Simulation summary

r²SCAN predicts that tetragonal Y2Sc2Ge2O [I4/mmm, no. 139] has a modulus of rigidity of 64 GPa and an elastic modulus (E) of 158 GPa.
r²SCAN predicts that hexagonal Tm-In compound Tm2In [P6_3/mmc, no. 194] has a modulus of rigidity of 32.7 GPa, an elastic modulus (E) of 83.3 GPa, a negative ratio of transverse to axial strain of 0.27, a density of 9.40 g/cm3, a bulk modulus under hydrostatic loading of 61.3 GPa and a universal anisotropy factor AU of 0.58.